First-principles data

K<sub>2</sub>BaCo<sub>2</sub>F<sub>8</sub> in R-3m by PBE+U => unit cell volume (hexagonal axes) 700.0 Å³, number of formula units Z 3
GaAl3PAs3 in Pmm2 by r2SCAN-L => unit cell volume 177.4 Å³, number of formula units Z 1
Sc3Mg2Al in P-3m1 by r2SCAN => unit cell volume (Z = 1) 129.8 Å³
SrPdAl<sub>4</sub> in Cmcm by r2SCAN => unit cell volume (Z = 4) 475.2 Å³
PbZn4Se3Te2 in R3m by SevenNet-l3i5 (machine-learned potential) => unit cell volume (hexagonal axes, 30 atoms) 853.8 Å³
Ca<sub>4</sub>Ir<sub>3</sub>RhAg<sub>2</sub> in Cm by r2SCAN+SOC => unit cell volume (20 atoms) 426.0 Å³
SnTiSe<sub>3</sub>Te in Cm by rev-vdW-DF2 => unit cell volume 311.0 Å³, number of atoms in the cell 12
LaMgPS in R-3m by PBEsol => unit cell volume (hexagonal axes) 570.0 Å³, number of formula units Z 6
CdVO<sub>3</sub>Cl in Pnma by r2SCAN+rVV10 => unit cell volume (Z = 4) 385.2 Å³
HfRhP in Pnma by PET-OMat-S (machine-learned potential) => unit cell volume 181.6 Å³, number of atoms in the cell 12
V<sub>8</sub>W in I4/mmm by HSE06 => unit cell volume 240.3 Å³, number of atoms in the cell 18
MgAg<sub>2</sub>GeS<sub>4</sub> in I-42m by SCAN => unit cell volume 354.6 Å³, number of formula units Z 2, volume per atom 22.16 Å³